With r2SCAN meta-GGA, we obtain for IrAlO4 [I41md] a unit-cell edge length a of 6.255 Å and a c-axis length of 5.966 Å.
Calculations on CaAgScF6 [P42nm] with r2SCAN meta-GGA yield an rms displacement of Ag along c at 298 K of 0.124 Å, a u_rms of Ag perpendicular to c at 298 K of 0.166 Å, an rms displacement of Ca along c at 298 K of 0.105 Å, a u_rms of Ca perpendicular to c at 298 K of 0.120 Å, an rms displacement of Sc along c at 298 K of 0.100 Å and a u_rms of Sc perpendicular to c at 298 K of 0.107 Å.
With r2SCAN meta-GGA, we obtain for Co3Ni2Cu2 [R3m] (P = 9 GPa) a net magnetization of 0.95 μB per atom.
Calculations on Zr4InGa [P4/mcc] with r2SCAN meta-GGA yield an E_f of -0.38 eV/atom.
With r²SCAN with HSE06 band edges, we obtain for a Se monovacancy in MgZn3Se4 [P-43m] (in the growth environment that most promotes this defect) a defect formation energy at mid-gap of 1.87 eV.
With r2SCAN meta-GGA, we obtain for the (211) surface plane of Pt12Si5 [I4/m] a surface energy γ of 1.40 J m⁻².
Calculations on the (112) surface plane of GdZnSn2 [P4/nmm] (terminated by Sn over Gd2Zn2Sn2) with r2SCAN meta-GGA yield a surface energy γ of 0.81 J m⁻².
Calculations on Lu(HSeO3)(SeO3)·2H2O [P212121] with r²SCAN+rVV10 yield a hole density-of-states effective mass of 6.7 m₀, an effective density of states at the valence band edge at 300 K of 4.3e+20 cm⁻³ and a VB1–VB2 splitting of 0.00 eV.
Calculations on Co2Al [Cmcm] with r2SCAN meta-GGA yield an interband part of Im ε(ω) at a photon energy of 0.5 eV of 53, an interband part of Im ε(ω) at a photon energy of 0.75 eV of 34, an interband part of Im ε(ω) at a photon energy of 1 eV of 26, an interband part of Im ε(ω) at a photon energy of 1.25 eV of 20, an interband part of Im ε(ω) at a photon energy of 1.5 eV of 16 and an interband part of Im ε(ω) at a photon energy of 2 eV of 14.
Calculations on Sr2PoBr2 [P-3m1] with r²SCAN+rVV10 shifted to the HSE06 gap yield a long-wavelength limit of the optical refractive index n∞ of 2.12, an ε∞ of 4.48, a n(589 nm) of 2.23, a long-wavelength birefringence of 0.050, a birefringence Δn at 589 nm of 0.074 and an Abbe's number of 13.
Calculations on Cu3Te4 [C2/m] with r²SCAN+rVV10 yield a closest Cu–Cu contact distance of 2.51 Å and a nearest-neighbour bond length d(Cu–Te) of 2.54 Å.
Calculations on CsBe2MnCl8 [P-1] with r²SCAN+U+rVV10 shifted to the HSE06 gap yield a refractive index at 25° from [001] at a wavelength of 589 nm of 1.60, a n(589 nm) at 6° from the a axis of 1.60 and a refractive index n at 32° from [010] (λ = 589 nm) of 1.71.